[r²SCAN+rVV10] K4GeSe4 (space group P-42_1c): cell volume = 587.2 Å³, number of atoms in the cell = 18